Computed values

| compound | space group | functional | result |
|---|---|---|---|
| Ta2WTiC2 | Pm | DFT (PBEsol) | density of states within about 0.2 eV of the Fermi level 0.300 states/eV per atom; Drude plasma energy (mean over directions) 2.545 eV; resistivity times mean free path, ρλ (mean over directions) 27.71 10⁻¹⁶ Ω m² |
| Pd2Ga | C2/m | HSE06 hybrid DFT | density of states within about 0.2 eV of the Fermi level 0.235 states/eV per atom |